[r²SCAN+rVV10 with HSE06 band edges] wurtzite InP in P63mc, Si on P's site, in the growth that favours it most: formation energy (charge 0, Fermi level at VBM) = 1.62 eV, formation energy (charge -1, Fermi level at VBM) = 1.71 eV
[DD-RSH-CAM] Sr2ZnPdO5 in Cmc21, Zn vacancy: (−/2−) CTL above the VBM = 2.81 eV, (−/2−) CTL below the CBM = 0.13 eV
[DFT (r2SCAN)] intermetallic Ti2FeRh in P4/mmm, no. 123: titanium 3d density of states at the Fermi energy per eV per titanium atom = 0.63, iron 3d density of states at the Fermi energy per eV per iron atom = 0.40, rhodium 4d density of states at the Fermi energy per eV per rhodium atom = 0.33
[DSH] magnesium zinc sulfide (Mg3ZnS4) in I-42m, no. 121, on the lattice of Mg3ZnSe4: theoretical energy band gap = 4.34 eV
[DFT (r2SCAN)] barium magnesium silicide (BaMgSi) in P4/nmm, no. 129, neutral V(Ba) center, Ba-rich: E_f = 2.47 eV
[DFT (r2SCAN)] SnCGeSi5 in Pmm2, no. 25, +4.5% shear strain between [001] and [010]: near-Fermi-level density of states (DOS, window half-width ≈ 0.2 eV) = 0.063 states/eV per atom, E(ε) − E(0) = 9.050 meV per atom, shear stress σ_s = 3.366 GPa
[r²SCAN+U] nickel molybdenum oxide (Ni2MoO5) in P-1, no. 2: maximum magnetic moment on an individual atom = 1.68 Bohr magnetons, magnetization = 0.00 T, lowest energy among non-FM spin configurations, referenced to FM = -14 meV per magnetic atom
[DFT (r2SCAN)] barium cobalt copper nitride (Ba2CoCuN) in P4/mmm, no. 123: N 2p orbital occupancy per atom = 4.5, nitrogen 2p band centre (filled states only, Fermi level at zero) = -3.90 eV
[DFT-PBEsol] BeCdGeS2O2 in C2, no. 5: ε_s = 12.0
[DFT (r2SCAN)] intermetallic Ti5Rh4Pt(101) slab in P4/mmm, no. 123, 8.6 Å film: E_vac − E_F = 3.81 eV
[DFT-PBEsol] MgZn2O3 in I-4m2, +2% biaxial strain in the (001) plane: E(ε) − E(0) = 2.398 meV per atom, average in-plane normal stress (+ tensile, − compressive) = 1.716 GPa
[r²SCAN+rVV10] CeTe2Br2 in C2/m, no. 12: principal component of the electric field gradient at the bromine site = 7.56 ×10²¹ V/m², quadrupole asymmetry parameter for bromine = 0.93, Br quadrupolar coupling constant C_Q (absolute value) = 56.5 MHz, highest-frequency Br NQR line = 32.0 MHz
[DFT-PBEsol] thallium indium iodide (Tl3In2I5) in C2/m, no. 12 (remark: doubtful): hole eff. mass (directional harmonic avg.) = 0.296 mₑ
[MACE-MPA-0 (machine-learned potential)] A15 V3Co: formation energy = -0.18 eV/atom
[r²SCAN+rVV10] Ru (11-20) contact to single-layer InSe (remark: the sheet didn't stay whole): unrelaxed work of separation W_sep = 4.047 J/m^2, out-of-plane spacing between the 2D layer and the electrode = 1.623 Å, contact work function = 4.468 eV, change in vacuum level upon adsorption of the 2D material = 0.588 eV
[DFT-PBEsol] ScO2 in P-1, +2% uniaxial strain along [001]: lowest optical phonon frequency at Γ (imaginary shown as negative) = 74.03 cm^-1
[r²SCAN + spin-orbit coupling] Na4In3AsS8 in R-3m: valence-band spin splitting = 0.00 meV, k-linear spin-splitting coefficient of the valence band = 0.00 eV Å, energy separation of the spin-split conduction bands = 0.00 meV, conduction-band spin-splitting coefficient α = 0.00 eV Å
[DFT (r2SCAN)] intermetallic ThMnAl in Imma, no. 74: second-highest principal plasma energy divided by the highest = 0.94, solar absorptivity of a planar surface = 34 %, light transmittance τ_v of a layer of thickness 200 nm under daylight illumination = 0.00 %, −ε′/ε″ (555 nm) = 0.29, R(555 nm) = 63 %, reflectivity difference ΔR between polarisations at λ = 555 nm = 4 points
[DFT (r2SCAN)] intermetallic Pd5Al6 in Immm, no. 71: formation energy = -0.83 eV/atom
[r²SCAN+rVV10] C15H11Cl2N3O2S in P-1, no. 2: mean Bader atomic volume of carbon = 9.8 Å^3, mean Bader atomic volume of hydrogen = 5.4 Å^3, mean Bader atomic volume of oxygen = 18.2 Å^3, mean Bader atomic volume of nitrogen = 12.4 Å^3, mean Bader atomic volume of sulfur = 31.6 Å^3, mean Bader atomic volume of chlorine = 30.7 Å^3
[DFT (r2SCAN)] intermetallic Mn2RuIr in P4/mmm, no. 123: principal component of the electric field gradient at the manganese site = -0.95 ×10²¹ V/m², Mn quadrupolar coupling constant C_Q (absolute value) = 7.58 MHz, highest-frequency Mn NQR line = 2.07 MHz, quadrupole asymmetry parameter for ruthenium = 0.00
[DFT (r2SCAN)] molybdenum palladium phosphide (MoPdP2) in P63/mmc, no. 194: reflectance dip wavelength = 430 nm, minimum reflectance of the dip = 45 %
[r²SCAN+rVV10] barium americium sulfide (Ba2AmS6) in P42/nmc, no. 137: principal component of the electric field gradient at the barium site = 6.14 ×10²¹ V/m², quadrupole asymmetry parameter for barium = 0.18, Ba quadrupolar coupling constant C_Q (absolute value) = 35.0 MHz, highest-frequency Ba NQR line = 17.6 MHz
[DFT (r2SCAN)] Co2Ga3 in P-3m1: shortest Co–Ga bond length = 2.40 Å